[HSE06] YSbTe (Pnma, no. 62): calculated direct gap Eg^dir = 1.02 eV, calculated SOC-corrected band gap = 0.41 eV, calculated SOC-corrected minimum direct gap = 0.96 eV